At the DFT-r2SCAN level, tetragonal CaRu<sub>2</sub>P<sub>2</sub> (space group I4/mmm, no. 139) shows a magnetic moment of 0.00 μ_B/atom.